Simulation summary

amorphous W<sub>58</sub>Al<sub>21</sub>Zr<sub>21</sub> by r²SCAN (remark: a learned potential made the glass) -> mass density ρ<sub>m</sub> 12.4 g cm⁻³